Simulation summary

DFT (PBEsol) gives HfTiNbGa [P4mm] a conventional cell volume (4 atoms) of 69.50 Å³.

HSEsol gives Li3Al2 [R-3m] a conventional cell volume (hexagonal axes) of 238.4 Å³ and a number of atoms in the cell of 15.